{"compound": "WMoRhAl5", "space_group": "No. 123", "method": "PET-OMat-S (machine-learned potential)", "lowest optical phonon at the zone centre (negative if imaginary) [cm⁻¹]": 76.93}
{"compound": "zinc-blende BN", "system": "-3% biaxial strain in the (001) plane", "method": "PBE", "lowest optical phonon at the zone centre (negative if imaginary) [cm⁻¹]": 1098}
{"compound": "ordered Ga0.5Al0.5P", "space_group": "No. 156", "method": "PBEsol", "lowest optical phonon at the zone centre (negative if imaginary) [cm⁻¹]": 85.68, "mean lattice thermal conductivity at 300 K [W/(m K)]": 49.14, "lattice thermal conductivity across the c axis at 300 K [W/(m K)]": 53.74, "lattice thermal conductivity along the c axis at 300 K [W/(m K)]": 39.95, "mean lattice thermal conductivity at 300 K with a single isotope of each element [W/(m K)]": 50.23}
{"compound": "Ga2AlPSb2", "space_group": "No. 119", "method": "PBEsol", "lowest optical phonon at the zone centre (negative if imaginary) [cm⁻¹]": 53.03, "mean lattice thermal conductivity at 300 K [W/(m K)]": 16.29, "lattice thermal conductivity across the c axis at 300 K [W/(m K)]": 18.74, "mean lattice thermal conductivity at 300 K with a single isotope of each element [W/(m K)]": 16.61}
{"compound": "AlN", "system": "+2% biaxial strain in the (0001) plane", "experiment": "unstrained AlN (P63mc): thermal conductivity 170 W/(m K) (packaging material); unstrained AlN (wurtzite, P63mc): thermal conductivity 2.5 W/(cm K) (single crystal, 300 K), thermal conductivity 2.85 W/(cm K) (300 K, highest measured value)", "method": "PBEsol", "lowest optical phonon at the zone centre (negative if imaginary) [cm⁻¹]": 241.1, "mean lattice thermal conductivity at 300 K [W/(m K)]": 253.0, "lattice thermal conductivity across the c axis at 300 K [W/(m K)]": 257.7, "lattice thermal conductivity along the c axis at 300 K [W/(m K)]": 243.7, "mean lattice thermal conductivity at 300 K with a single isotope of each element [W/(m K)]": 253.3}
{"compound": "ordered Ga0.5Al0.5Sb", "space_group": "No. 166", "method": "PBEsol", "lowest optical phonon at the zone centre (negative if imaginary) [cm⁻¹]": 79.74}
{"compound": "InGa2As3", "space_group": "No. 44", "method": "SevenNet-0 (machine-learned potential)", "lowest optical phonon at the zone centre (negative if imaginary) [cm⁻¹]": 64.13}
{"compound": "TaIrCo2", "space_group": "P4/mmm", "method": "PBEsol", "lowest optical phonon at the zone centre (negative if imaginary) [cm⁻¹]": 127.7, "resistivity from phonons at 300 K (in the basal plane) [μΩ cm]": 13.90, "resistivity from phonons at 300 K (along c) [μΩ cm]": 10.90, "electron-phonon coupling constant λ": 0.229, "electrons' mean free path at 300 K [nm]": 9.466}
{"compound": "tetragonal PdO", "space_group": "No. 131", "system": "at 5 GPa", "method": "PBE", "lowest optical phonon at the zone centre (negative if imaginary) [cm⁻¹]": 151.2}
{"compound": "LiZnP", "space_group": "F-43m", "method": "PET-OMat-S (machine-learned potential)", "lowest optical phonon at the zone centre (negative if imaginary) [cm⁻¹]": 224.2}
{"compound": "TiWRuAl", "space_group": "No. 216", "method": "PET-OMAD-S (machine-learned potential)", "lowest optical phonon at the zone centre (negative if imaginary) [cm⁻¹]": 87.99}
{"compound": "RuCu2Al", "space_group": "No. 225", "method": "MACE-MPA-0 (machine-learned potential)", "lowest optical phonon at the zone centre (negative if imaginary) [cm⁻¹]": 169.1}
{"compound": "Mg3Sb2", "space_group": "P-3m1", "method": "r²SCAN", "lowest optical phonon at the zone centre (negative if imaginary) [cm⁻¹]": 77.37}
{"compound": "TiAgCu2", "space_group": "I-4m2", "method": "EAM (force field)", "remark": "doubtful: it relaxed to a cell whose proportions differ from the given one's by over 8%", "lowest optical phonon at the zone centre (negative if imaginary) [cm⁻¹]": 127.5}
{"compound": "ZrTaGe2", "space_group": "No. 166", "method": "r²SCAN", "lowest optical phonon at the zone centre (negative if imaginary) [cm⁻¹]": 123.6}
{"compound": "alpha-Zr", "system": "at 2 GPa", "experiment": "Zr (hcp, P63/mmc) at ambient pressure: electron–phonon coupling constant 0.41; Zr (α, P63/mmc) at ambient pressure: resistivity 41 μΩ cm (293 K)", "method": "PBEsol", "lowest optical phonon at the zone centre (negative if imaginary) [cm⁻¹]": 64.56, "resistivity from phonons at 300 K (in the basal plane) [μΩ cm]": 53.14, "resistivity from phonons at 300 K (along c) [μΩ cm]": 42.94, "electron-phonon coupling constant λ": 0.741, "electrons' mean free path at 300 K [nm]": 3.038}
{"compound": "Mo3Ag", "space_group": "No. 221", "method": "r²SCAN", "lowest optical phonon at the zone centre (negative if imaginary) [cm⁻¹]": 155.8, "electron-phonon coupling constant λ": 0.492, "electrons' mean free path at 300 K [nm]": 7.009}
{"compound": "ordered Sc0.75Al0.25N", "space_group": "No. 139", "method": "PBEsol", "remark": "doubtful", "lowest optical phonon at the zone centre (negative if imaginary) [cm⁻¹]": 91.78}
{"compound": "alpha-Ti", "space_group": "No. 194", "system": "-3.6% biaxial strain in the (0001) plane", "method": "PET-OMAD-S (machine-learned potential)", "lowest optical phonon at the zone centre (negative if imaginary) [cm⁻¹]": 92.02}
{"compound": "TaNbMoC2", "space_group": "R3m", "method": "PBEsol", "lowest optical phonon at the zone centre (negative if imaginary) [cm⁻¹]": 111.9, "resistivity from phonons at 300 K (in the basal plane) [μΩ cm]": 26.98, "resistivity from phonons at 300 K (along c) [μΩ cm]": 18.62, "electron-phonon coupling constant λ": 0.727, "electrons' mean free path at 300 K [nm]": 3.914}
{"compound": "Ti3AlC", "space_group": "Pm-3m", "method": "PBEsol", "lowest optical phonon at the zone centre (negative if imaginary) [cm⁻¹]": 227.1}
{"compound": "HfPdPb", "space_group": "No. 216", "method": "LDA", "lowest optical phonon at the zone centre (negative if imaginary) [cm⁻¹]": 131.6}
{"compound": "InYNAs", "space_group": "No. 156", "method": "PBEsol", "lowest optical phonon at the zone centre (negative if imaginary) [cm⁻¹]": 78.60}
{"compound": "double perovskite Ba2InTaO6", "method": "PBEsol", "lowest optical phonon at the zone centre (negative if imaginary) [cm⁻¹]": -41.11}